Within r2SCAN, Y4Pd3Ga16 [P4/mmm] is found to have a volume of 18.2 A^3/atom.
monoclinic InSe [C2/m] was studied in r²SCAN+rVV10 with HSE06 band edges, where its p-type doping limit above the VBM equals -0.28 eV and its depth of the n-type pinning level below EC equals -0.23 eV.
Within r2SCAN, trigonal BiGaTeO6 [P312] (at 600 kelvin) is found to have an a-axis lattice thermal conductivity of 3.1 W/m·K, a lattice thermal conductivity along the b axis of 3.1 W/m·K and a c-axis phonon thermal conductivity kph of 2.5 W/m·K.
A N_O center in monoclinic strontium calcium tungsten oxide (Sr2CaWO6) [P2_1/c] (4e site (0.27, 0.73, 0.45)) was studied in r²SCAN with HSE06 band edges (remark: further charges may be stable), where its zero-phonon energy for electron capture at a centre of charge 0 equals 2.66 eV, its relaxation energy for electron capture in charge state 0 equals 1.52 eV, its mean phonon energy of the q → q − 1 electron-capture transition with q = 0 equals 50 meV, its Huang–Rhys factor (lower bound) for electron capture in the 0 charge state equals 30.5, its classical ΔEb for nonradiative electron capture at charge 0 equals 0.22 eV and its vertical emission energy for radiative electron capture by the 0 state equals 1.14 eV.
Within rVV10, C24H10F24N10Rh2 [P-1] (at 0.5 GPa) (remark: without LO-TO splitting) is found to have a highest-frequency Γ mode without LO–TO splitting of 3234 1/cm.
Within r²SCAN+rVV10, triclinic C14H14N4O6 [P-1] is found to have an energy separation between the two highest valence bands of 0.76 eV.
Within r²SCAN shifted to the HSE06 gap+SOC, orthorhombic Tl2CdBr2Cl2 [Ama2] is found to have a RI (long-wavelength limit) of 2.06, a clamped-ion dielectric permittivity ε(∞) of 4.23, a n at 589 nm of 2.14, a long-wavelength Δn of 0.041, a birefringence Δn at 589 nm of 0.047 and an Abbe number (νd) of 17.
tetragonal hafnium germanide (Hf2Ge) [I4/mcm] was studied in OFR2, where its density of electronic states g(E) within roughly 0.2 eV on either side of the Fermi level equals 0.362 states/eV per atom.
A V_S center in wurtz-stannite Ag2ZnSiS4 (Wyckoff position 2a (0, 0.39, 0.85)) was studied in HSE06, where its (0/2+) thermodynamic transition level above the valence band edge equals 0.47 eV, its (0/2+) thermodynamic transition level below the conduction band edge equals 2.07 eV, its (1−/0) thermodynamic transition level above the valence band edge equals 2.27 eV, its (1−/0) thermodynamic transition level below the conduction band edge equals 0.27 eV, its (2−/1−) thermodynamic transition level above the valence band edge equals 2.34 eV and its (2−/1−) thermodynamic transition level below the conduction band edge equals 0.20 eV.
Within r2SCAN, monoclinic potassium copper americium sulfide (K2Cu4Am4S9) [C2/m] is found to have a density of states at the Fermi level with spin-orbit coupling of 0.69 per eV per atom.
The (11-20) face of rhombohedral zinc beryllium selenide (ZnBeSe2) [R3m] was studied in r²SCAN+rVV10, where its surface energy equals 0.54 J/m².
Within r²SCAN+U, orthorhombic zinc manganese oxide (Zn2Mn3O8) [Pmn2_1] is found to have a net magnetic moment μ of 0.69 Bohr magnetons per atom.
orthorhombic Li2SiSSe2 [Imm2] was studied in r2SCAN, where its heat of formation equals -1.02 eV atom⁻¹.
Within r2SCAN, hexagonal Hf [P6_3/mmc] is found to have a σ_abs/V for a small spherical nanoparticle in water at λ = 400–700 nm of 17 μm²/μm³ and a σ_abs/V for a small spherical nanoparticle in water at λ = 700–1350 nm of 5.3 μm²/μm³.
trigonal Ra2SiO4 [P-3m1] was studied in r2SCAN, where its net magnetic moment μ equals 0.00 Bohr magnetons per atom.
Within r²SCAN+rVV10, P4/mmm MnPd(001) on Pnma CaZrO3(010) is found to have a shortest distance across the interface of 2.00 angstrom and an interface dipole (ID) of 1.72 eV.